First-principles data

Formula, Space group, Functional, Result
HfZr₂Ti₂N₅, No. 160, MACE-MPA-0 (machine-learned potential), unit cell volume (hexagonal axes) 332.6 Å³; number of formula units Z 3; volume per atom 11.09 Å³
Ba(OH)₂·2H₂O, No. 6, r2SCAN+rVV10, unit cell volume 101.3 Å³; number of atoms in the cell 11; volume per atom 9.210 Å³
ZrB8, P-3m1, r2SCAN, unit cell volume 473.6 Å³; number of atoms in the cell 54
SnCd3TeSe3, Fmm2, PBEsol, unit cell volume 781.6 Å³; number of atoms in the cell 32